Computed values

compound & space group & theory & result \\
\hline
LiIrS$_2$ & P3m1, no. 156 & r²SCAN+rVV10 & cell volume 68.08 Å³; number of formula units Z 1 \\
Sc8Pd4AgHgIn2 & P2/m & SOGGA & cell volume (16 atoms) 304.7 Å³ \\
MnPtGeSi & P2$_1$, no. 4 & PET-OMat-S (machine-learned potential) & cell volume (8 atoms) 113.2 Å³ \\
Li$_6$SbOF & F$\bar{4}$3m, no. 216 & r²SCAN+rVV10 & cell volume 534.2 Å³; number of atoms in the cell 36; volume per atom 14.84 Å³ \\
strontium aluminate & P2$_1$, no. 4 & MS2 & cell volume 382.5 Å³; number of formula units Z 4; volume per atom 13.66 Å³ \\
SrGeP & P4/nmm, no. 129 & r²SCAN+rVV10 & cell volume 155.5 Å³; number of atoms in the cell 6 \\
V$_3$SiN & Cmcm, no. 63 & r2SCAN & cell volume 224.8 Å³; number of formula units Z 4 \\
TiTaSi & I4/mmm, no. 139 & r2SCAN & cell volume (Z = 4) 198.8 Å³; volume per atom 16.57 Å³ \\
Ba13In2 & P-1 & r2SCAN & cell volume 870.1 Å³; number of atoms in the cell 15 \\
TbRh2B2C & I4/mmm & r2SCAN & cell volume 147.1 Å³; number of atoms in the cell 12 \\
Ni2Cu & I4/mmm & PBEsol & cell volume 64.06 Å³; number of atoms in the cell 6; volume per atom 10.68 Å³ \\
MgLa$_2$P$_2$ & P4/mbm, no. 127 & r2SCAN & cell volume 244.3 Å³; number of atoms in the cell 10; volume per atom 24.43 Å³ \\
LaCd$_3$ & Fm$\bar{3}$m, no. 225 & HSE06 & cell volume 404.9 Å³; number of atoms in the cell 16 \\
Ti3MoB2 & Amm2 & r2SCAN & cell volume (12 atoms) 149.2 Å³ \\
MnFeO$_3$ & Cc, no. 9 & r²SCAN+U & cell volume (20 atoms) 204.2 Å³; volume per atom 10.21 Å³ \\
K$_2$Pa$_2$Te$_5$ & Cmce, no. 64 & r²SCAN+rVV10 & cell volume 1221 Å³; number of formula units Z 4; volume per atom 33.92 Å³ \\